Computed values

r2SCAN predicts that MgTiSiO5 (P1) has a shortest Si–O distance of 1.62 Å, a shortest Ti–O distance of 1.82 Å and a shortest Mg–O distance of 1.99 Å. r2SCAN predicts that V2W4Mo (P1) has a V 3d orbital occupancy per atom of 3.9, a centre of gravity of the occupied V 3d states with respect to the Fermi energy of -1.70 eV, a W 5d orbital occupancy per atom of 5.0, a centre of gravity of the occupied W 5d states with respect to the Fermi energy of -2.68 eV, a Mo 4d orbital occupancy per atom of 5.3 and a centre of gravity of the occupied Mo 4d states with respect to the Fermi energy of -2.69 eV. r²SCANh gives tetragonal CsO2 (I4/mmm) a spin contribution to the O magnetic moment of 0.31 μ_B. r2SCAN predicts that V8CN2 (C2/m) has a bulk modulus B_0 of 246 GPa. r2SCAN gives the Ca-Ni-Sn compound CaNi2Sn2 (C2/m) a 11 component of the elastic stiffness tensor in Voigt notation of 110 GPa, a 12 component of the elastic stiffness tensor in Voigt notation of 39.9 GPa, a 13 component of the elastic stiffness tensor in Voigt notation of 79.8 GPa, a 22 component of the elastic stiffness tensor in Voigt notation of 113 GPa, a 23 component of the elastic stiffness tensor in Voigt notation of 71.1 GPa and a 33 component of the elastic stiffness tensor in Voigt notation of 93.7 GPa. HSE06 predicts that ordered Ta0.75Nb0.25NO (P1) has a volume of 11 Å³ per atom. r2SCAN gives Ta5Cu4Si4 (I4/m) a Ta 5d PDOS at E_F (states/eV/Ta atom) of 0.46, a Cu 3d PDOS at E_F (states/eV/Cu atom) of 0.075 and a Si 3p PDOS at E_F (states/eV/Si atom) of 0.091. HSE06 gives KMg4PAs2 (P4/mmm) (under 4 GPa pressure) a volume of 22 Å³ per atom. r²SCAN+rVV10 shifted to the HSE06 gap predicts that CrSeS (P6_3mc) has a calculated onset energy in excess of the band gap E_g of 0.17 eV, a photon energy at which the direct absorption coefficient reaches 10 μm⁻¹ of 0.86 eV, a direct absorption coefficient at 589 nm of 23 per μm and a photovoltaic efficiency limit of a 0.5 μm film from direct optical transitions of 17.0 %. r²SCAN+rVV10 shifted to the HSE06 gap predicts that the cesium nickel chromium sulfide Cs2NiCrS4 (Fddd) has a calculated onset energy in excess of the band gap E_g of 0.27 eV, a photon energy at which the direct absorption coefficient reaches 10 μm⁻¹ of 1.86 eV and a photovoltaic efficiency limit of a 0.5 μm film from direct optical transitions of 22.9 %. PBEsol+DMFT predicts that ordered Ti0.75Zr0.25C (P-6m2) has a largest long-lived d-shell local moment in the paramagnetic state of 0.074 μ_B, a maximum equal-time d-shell moment of 1.528 μ_B and a mass enhancement factor of 1.059. r²SCAN+rVV10 predicts that amorphous Zn0.43In0.33Ga0.24Ox (remark: a learned potential made the glass; this method failed its lab check; its conductivities tend to be low) has an Allen–Feldman thermal conductivity κ_AF at T = 100 K of 0.456 W/m·K, an Allen–Feldman thermal conductivity κ_AF at T = 150 K of 0.590 W/m·K, an Allen–Feldman thermal conductivity κ_AF at T = 200 K of 0.679 W/m·K, an Allen–Feldman thermal conductivity κ_AF at T = 250 K of 0.739 W/m·K, an Allen–Feldman thermal conductivity κ_AF at T = 400 K of 0.829 W/m·K and an Allen–Feldman thermal conductivity κ_AF at T = 500 K of 0.856 W/m·K.